Simulation summary

Within r2SCAN+rVV10, (SnO2)0.663(Al2O3)0.124(WO3)0.213 glass (remark: a learned potential made the glass) is found to have a vibrational entropy at 300 K of 2.25 k_B per atom and a zero point energy EZP of 74.8 meV atom⁻¹.
Within r2SCAN+rVV10, (SiO2)0.823(TiO2)0.135(Al2O3)0.042 glass (remark: a learned potential made the glass) is found to have a vibrational entropy at 300 K of 1.78 k_B per atom and a zero point energy EZP of 100 meV atom⁻¹.
Within r2SCAN+rVV10, amorphous Ti62Mg38 oxide (remark: a learned potential made the glass) is found to have a vibrational entropy at 300 K of 2.01 k_B per atom and a zero point energy EZP of 74.5 meV atom⁻¹.
amorphous C60B30H10 at 1.807 g/cm³ was studied in r2SCAN+rVV10 (remark: a learned potential made the glass), where its vibrational entropy at 300 K equals 0.844 k_B per atom and its zero point energy EZP equals 158 meV atom⁻¹.
Sb38S62 glass was studied in r2SCAN+rVV10, where its vibrational entropy at 300 K equals 4.38 k_B per atom and its zero point energy EZP equals 32.8 meV atom⁻¹.
(SnO2)0.76(ZnO)0.13(GeO2)0.11 glass was studied in r2SCAN+rVV10 (remark: a learned potential made the glass), where its vibrational entropy at 300 K equals 2.37 k_B per atom and its zero point energy EZP equals 69.1 meV atom⁻¹.
amorphous In14Sn8Se78 was studied in r2SCAN+rVV10 (remark: a learned potential made the glass), where its vibrational entropy at 300 K equals 5.20 k_B per atom and its zero point energy EZP equals 23.8 meV atom⁻¹.
(Ta2O5)0.301(ZrO2)0.601(Y2O3)0.098 glass was studied in r2SCAN+rVV10 (remark: a learned potential made the glass), where its vibrational entropy at 300 K equals 2.38 k_B per atom and its zero point energy EZP equals 69.2 meV atom⁻¹.
Hf0.9Al0.05La0.05O0.78N0.78 glass was studied in r2SCAN+rVV10 (remark: a learned potential made the glass), where its vibrational entropy at 300 K equals 2.50 k_B per atom and its zero point energy EZP equals 67.8 meV atom⁻¹.
Within r2SCAN+rVV10, amorphous Sb35Ge7S50Se8 (remark: a learned potential made the glass) is found to have a vibrational entropy at 300 K of 4.52 k_B per atom and a zero point energy EZP of 32.0 meV atom⁻¹.
Within r2SCAN+rVV10, Ge25Sb17Te14Se44 glass (remark: a learned potential made the glass) is found to have a vibrational entropy at 300 K of 5.22 k_B per atom and a zero point energy EZP of 23.8 meV atom⁻¹.
(ZrO2)0.75(Ta2O5)0.25 glass was studied in r2SCAN+rVV10 (remark: a learned potential made the glass), where its vibrational entropy at 300 K equals 2.31 k_B per atom and its zero point energy EZP equals 70.2 meV atom⁻¹.
Within r²SCAN, glassy Zr50Nb29Ta21 (remark: a learned potential made the glass; some cells are partly ordered) is found to have a vibrational entropy at 300 K of 4.79 k_B per atom and a zero point energy EZP of 24.1 meV atom⁻¹.
amorphous Zr72Ni22Mo6 was studied in r²SCAN (remark: a learned potential made the glass), where its vibrational entropy at 300 K equals 4.67 k_B per atom and its zero point energy EZP equals 25.2 meV atom⁻¹.
a-SiYHfOx (Si:Y:Hf = 37:34:29) was studied in r2SCAN+rVV10 (remark: a learned potential made the glass), where its vibrational entropy at 300 K equals 2.24 k_B per atom and its zero point energy EZP equals 79.0 meV atom⁻¹.
Within r2SCAN+rVV10, amorphous Si93H7 at 2.303 g/cm³ (remark: a learned potential made the glass) is found to have a vibrational entropy at 300 K of 2.38 k_B per atom and a zero point energy EZP of 68.6 meV atom⁻¹.
Within r2SCAN+rVV10, Al0.58Hf0.27Si0.15O0.684N0.684 glass (remark: a learned potential made the glass) is found to have a vibrational entropy at 300 K of 1.78 k_B per atom and a zero point energy EZP of 87.7 meV atom⁻¹.
(ZnO)0.788(In2O3)0.212 glass was studied in r2SCAN+rVV10 (remark: a learned potential made the glass), where its vibrational entropy at 300 K equals 2.81 k_B per atom and its zero point energy EZP equals 57.8 meV atom⁻¹.
Within r2SCAN+rVV10, (Ta2O5)0.316(TiO2)0.342(WO3)0.342 glass (remark: a learned potential made the glass) is found to have a vibrational entropy at 300 K of 2.42 k_B per atom and a zero point energy EZP of 73.4 meV atom⁻¹.
(PbO)0.588(Bi2O3)0.176(TeO2)0.235 glass was studied in r2SCAN+rVV10 (remark: a learned potential made the glass), where its vibrational entropy at 300 K equals 3.84 k_B per atom and its zero point energy EZP equals 47.0 meV atom⁻¹.
(Al2O3)0.778(La2O3)0.074(SiO2)0.148 glass was studied in r2SCAN+rVV10 (remark: a learned potential made the glass), where its vibrational entropy at 300 K equals 1.70 k_B per atom and its zero point energy EZP equals 89.5 meV atom⁻¹.
Within r2SCAN+rVV10, amorphous Al59Sr31Si10 oxide (remark: a learned potential made the glass) is found to have a vibrational entropy at 300 K of 2.14 k_B per atom and a zero point energy EZP of 81.4 meV atom⁻¹.
Within r2SCAN+rVV10, amorphous Si59Mg33Al8 oxide (remark: a learned potential made the glass) is found to have a vibrational entropy at 300 K of 1.76 k_B per atom and a zero point energy EZP of 95.3 meV atom⁻¹.
Within r2SCAN+rVV10, amorphous Hf48Y20Al17La15 oxide (remark: a learned potential made the glass) is found to have a vibrational entropy at 300 K of 2.45 k_B per atom and a zero point energy EZP of 66.9 meV atom⁻¹.